DFT results

1. trigonal GST124: r2SCAN+rVV10 volume of the unit cell (hexagonal axes, 21 atoms) 649.8 Å³
2. MgIn2Te4 (P-42m): HSE06 volume of the unit cell 251.8 Å³, number of atoms in the cell 7
3. MoWRu5Cu (Amm2): PET-OMAD-S (machine-learned potential) conventional cell volume (Z = 2) 217.5 Å³
4. SrPd<sub>2</sub>In (P6<sub>3</sub>/mmc, hexagonal): r²SCAN conventional cell volume (8 atoms) 189.8 Å³
5. Sc<sub>5</sub>SeP<sub>4</sub> (R-3m, rhombohedral): r2SCAN+D3(BJ)-ATM volume of the conventional unit cell (hexagonal axes, 30 atoms) 566.3 Å³
6. Sc6Pd5Bi (Immm): r²SCAN conventional cell volume 456.2 Å³, number of formula units Z 2, volume per atom 19.01 Å³
7. Cu4(SO4)Te (P1): r2SCAN+rVV10 volume of the unit cell (20 atoms) 267.6 Å³, volume per atom 13.38 Å³
8. SbCuTe<sub>2</sub> (P2<sub>1</sub>/m, monoclinic): PBEsol volume of the conventional unit cell 229.2 Å³, number of atoms in the cell 8
9. Mo<sub>2</sub>RhNi<sub>8</sub> (C2/m, monoclinic): MACE-MPA-0 (machine-learned potential) volume of the conventional unit cell (Z = 2) 265.0 Å³, volume per atom 12.05 Å³
10. Cu<sub>2</sub>CdSnS<sub>4</sub> (copper cadmium tin sulfide) (Fmm2, orthorhombic): PET-OMAD-S (machine-learned potential) unit cell volume 662.0 Å³, number of atoms in the cell 32
11. In<sub>3</sub>AuSn (Cm, monoclinic): LDA unit cell volume 238.9 Å³, number of formula units Z 2
12. Hg<sub>4</sub>Zn<sub>3</sub>Se<sub>2</sub>Te<sub>5</sub> (R3m, rhombohedral): GAM cell volume (hexagonal axes) 1432 Å³, number of formula units Z 3
13. RaSr2Po3 (P-3m1): r2SCAN+rVV10 volume of the unit cell (6 atoms) 256.2 Å³, volume per atom 42.70 Å³
14. LiBF<sub>4</sub> (lithium tetrafluoroborate) (Cmcm, orthorhombic): SevenNet-0+D3(BJ) (machine-learned potential) cell volume 253.0 Å³, number of formula units Z 4
15. MgScGaSnN<sub>4</sub> (Pm, monoclinic): PET-OMAD-S (machine-learned potential) volume of the conventional unit cell 106.7 Å³, number of formula units Z 1
16. RbPbCl<sub>3</sub> (rubidium lead trichloride) (I4/mcm, tetragonal): SG4 cell volume V 674.6 Å³, number of formula units Z 4
17. beta-copper(I) iodide (P-3m1, trigonal): HSE06 unit cell volume 121.6 Å³, number of atoms in the cell 4
18. YPdZnSi<sub>2</sub> (I-4m2, tetragonal): r²SCAN unit cell volume (10 atoms) 168.1 Å³
19. ThNAt (P4/nmm): r2SCAN+rVV10 unit-cell volume 164.4 Å³, number of atoms in the cell 6
20. Hg<sub>2</sub>ZnS<sub>2</sub>Se (Cm, monoclinic): LDA volume of the unit cell 282.7 Å³, number of atoms in the cell 12, volume per atom 23.56 Å³
21. Ba<sub>4</sub>VTaO<sub>8</sub> (C2/m, monoclinic): PBE+U unit cell volume (28 atoms) 453.3 Å³
22. HgS (mercury sulfide) (P3m1, trigonal): HSE06 volume of the conventional unit cell 415.6 Å³, number of formula units Z 8
23. TiWCo<sub>6</sub> (Fm-3m, cubic): r²SCAN unit cell volume (Z = 4) 357.5 Å³, volume per atom 11.17 Å³
24. CuAl2-type CuIn<sub>2</sub>: PBEsol unit cell volume 229.7 Å³, number of atoms in the cell 12
25. Ru<sub>3</sub>RhPt<sub>2</sub> (P3m1, trigonal): PBEsol cell volume 83.82 Å³, number of formula units Z 1
26. orthorhombic perovskite barium cerate (Pnma, orthorhombic): PBEsol unit cell volume (20 atoms) 334.9 Å³
27. Ta<sub>2</sub>CSe<sub>2</sub> (P-3m1, trigonal): r2SCAN+rVV10 unit-cell volume (Z = 1) 86.40 Å³
28. Hf<sub>2</sub>Ni<sub>4</sub>ZnGa (P-3m1, trigonal): r2SCAN+rVV10 unit-cell volume 111.4 Å³, number of formula units Z 1
29. tetragonal Heusler Rh<sub>2</sub>FeSb: PBE volume of the unit cell (Z = 2) 121.0 Å³
30. Mg2Cd4TeSSe4 (C2/m): r²SCAN unit cell volume (Z = 2) 544.3 Å³
31. K2Sn2O5 (C2/m): PBEsol unit-cell volume 322.6 Å³, number of formula units Z 2, volume per atom 17.92 Å³
32. Ba2InBr5 (I4/mcm): r2SCAN+rVV10 volume of the conventional unit cell 1085 Å³, number of formula units Z 4, volume per atom 33.91 Å³